Computed values

| compound | space group | functional | remark | magnetic moment per atom [μB/atom] |
|---|---|---|---|---|
| MnNb2O6 | Pbcn | HSE06+D3 | D3 may have made this false; in its own antiferromagnetic order | 0.00 |